Simulation summary

## MnCo5 (space group Cmmm, no. 65)
DFT (r2SCAN) results
energy above hull: 0.0 meV/atom
cohesive energy: 4.55 eV/atom
states at Fermi level: 0.77 per eV per atom
unenhanced Sommerfeld coefficient: 10.92 mJ/(mol K²)
density: 8.53 g/cm³

## Sc6TcTl2 (space group P-62m, no. 189)
DFT (r2SCAN) results
energy above hull: 1 meV/atom
cohesive energy: 4.16 eV/atom
states at Fermi level: 0.87 per eV per atom
unenhanced Sommerfeld coefficient: 18.36 mJ/(mol K²)
density: 6.33 g/cm³
formation energy with spin-orbit coupling: -0.348 eV/atom

## Sc5Ir (space group C2/m, no. 12)
DFT (r2SCAN) results
energy above hull: 86 meV/atom
cohesive energy: 4.92 eV/atom
states at Fermi level: 0.78 per eV per atom
unenhanced Sommerfeld coefficient: 11.10 mJ/(mol K²)
density: 5.20 g/cm³
formation energy with spin-orbit coupling: -0.375 eV/atom

## Fr4BiBr (space group C2/c, no. 15)
r2SCAN+rVV10 results
energy above hull: 46 meV/atom
states at Fermi level: 0.03 per eV per atom
unenhanced Sommerfeld coefficient: 0.42 mJ/(mol K²)
density: 5.94 g/cm³
formation energy with spin-orbit coupling: -0.942 eV/atom

## WPt4Cu3 (space group I4/mmm)
DFT (r2SCAN) results
energy above hull: 40 meV/atom
cohesive energy: 5.50 eV/atom
states at Fermi level: 0.39 per eV per atom
unenhanced Sommerfeld coefficient: 7.36 mJ/(mol K²)
density: 17.11 g/cm³
formation energy with spin-orbit coupling: -0.189 eV/atom

## W2Ni8Pt (space group C2/m, no. 12)
DFT (r2SCAN) results
energy above hull: 52 meV/atom
cohesive energy: 5.40 eV/atom
states at Fermi level: 0.74 per eV per atom
unenhanced Sommerfeld coefficient: 19.0 mJ/(mol K²)
density: 13.21 g/cm³
formation energy with spin-orbit coupling: -0.044 eV/atom

## La3SnSb (space group Cmmm, no. 65)
r2SCAN+rVV10 results
energy above hull: 21 meV/atom
cohesive energy: 4.85 eV/atom
states at Fermi level: 0.35 per eV per atom
unenhanced Sommerfeld coefficient: 4.20 mJ/(mol K²)
density: 6.59 g/cm³
formation energy with spin-orbit coupling: -1.062 eV/atom

## CrTeSe (space group P21/m, no. 11)
r2SCAN+rVV10 results
energy above hull: 68 meV/atom
cohesive energy: 3.51 eV/atom
states at Fermi level: 0.42 per eV per atom
unenhanced Sommerfeld coefficient: 2.97 mJ/(mol K²)
density: 6.17 g/cm³
formation energy with spin-orbit coupling: -0.525 eV/atom